r2SCAN+rVV10 run on amorphous Hf0.31Y0.29Zr0.26Al0.14O1.785 (remark: a learned potential made the glass) finished: high-frequency dielectric constant ε∞ = 4.14, static dielectric constant = 19.6
r2SCAN+rVV10 run on amorphous Sn0.75W0.13In0.12O2.07 (remark: a learned potential made the glass) finished: high-frequency dielectric constant ε∞ = 4.34, static dielectric constant = 15.3
r2SCAN+rVV10 run on amorphous Al0.62Hf0.24Mg0.14O1.55 (remark: a learned potential made the glass) finished: high-frequency dielectric constant ε∞ = 3.21, static dielectric constant = 11.4
r2SCAN+rVV10 run on amorphous Al0.61Si0.26Ta0.13O1.76 (remark: a learned potential made the glass) finished: high-frequency dielectric constant ε∞ = 2.84, static dielectric constant = 7.97
r2SCAN+rVV10 run on amorphous Ge24Sn11Se38Te27 (remark: a learned potential made the glass) finished: high-frequency dielectric constant ε∞ = 11.2, static dielectric constant = 25.1
r2SCAN+rVV10 run on amorphous Pb0.36Zr0.34Al0.3O1.49 (remark: a learned potential made the glass) finished: high-frequency dielectric constant ε∞ = 4.39, static dielectric constant = 19.2
r2SCAN+rVV10 run on amorphous Zn72Ge28 oxide (remark: a learned potential made the glass) finished: high-frequency dielectric constant ε∞ = 3.69, static dielectric constant = 11.0
r2SCAN+rVV10 run on amorphous As0.5Sb0.14Se0.36 (remark: a learned potential made the glass) finished: high-frequency dielectric constant ε∞ = 11.0, static dielectric constant = 16.5
r2SCAN+rVV10 run on amorphous Sr–Ti–O (20 at.% Sr, 20 at.% Ti and 60 at.% O) (remark: a learned potential made the glass) finished: high-frequency dielectric constant ε∞ = 3.76, static dielectric constant = 14.8
r2SCAN+rVV10 run on amorphous In0.18Sb0.06Se0.76 (remark: a learned potential made the glass) finished: high-frequency dielectric constant ε∞ = 9.32, static dielectric constant = 20.2
r2SCAN+rVV10 run on amorphous Ge0.38As0.31Se0.31 (remark: a learned potential made the glass) finished: high-frequency dielectric constant ε∞ = 13.2, static dielectric constant = 17.8
r2SCAN+rVV10 run on amorphous Hf0.6Ti0.4O2 (remark: a learned potential made the glass) finished: high-frequency dielectric constant ε∞ = 4.80, static dielectric constant = 22.4